Computed values

Task: estimate the r2SCAN result for Ru2HfIn in P4/mmm.
Answer: worst-axis ρ0λ 14.6 ×10⁻¹⁶ Ω m²

Task: estimate the r2SCAN result for orthorhombic Nb14 Rh1 Sn1 in No. 65.
Answer: worst-axis ρ0λ 17.5 ×10⁻¹⁶ Ω m²